Simulation summary

With r2SCAN meta-GGA, we obtain for Nb2O2(Se2O5)(SeO3)2 (Pc) a static dielectric constant ε_0 of 15.3.
Calculations on orthorhombic RbKAuAs (Ama2) (P = 3 GPa) with r2SCAN meta-GGA (remark: doubtful) yield a static dielectric constant ε_0 of 10.3.
With r2SCAN meta-GGA, we obtain for monoclinic LaCN₂Br (P2₁/m) (lattice parameters set to LaCN₂Cl values) a static dielectric constant ε_0 of 12.4.
Experimentally, unstrained La2O3 (P-3m1) has a static permittivity of 30 (approximate). With r2SCAN meta-GGA, we obtain for hexagonal lanthanum oxide (uniaxially strained by -1.5% along [112̄0]) a static dielectric constant ε_0 of 25.7.
Calculations on rhombohedral InGaN₂ (R3̄m) (+1.6% isotropic strain within the (101̄0) plane) with GGA-PBEsol (remark: doubtful) yield a static dielectric constant ε_0 of 87.9.
With GGA-PBEsol, we obtain for hexagonal CsNaSe (P6̄m2) a static dielectric constant ε_0 of 11.1.
Calculations on trigonal HfZr₂SnC₄ (P3m1) with GGA-PBEsol (remark: doubtful) yield a static dielectric constant ε_0 of 21.6.
Calculations on triclinic ZnInGaSeS₃ (P1) with r2SCAN meta-GGA yield a static dielectric constant ε_0 of 9.1.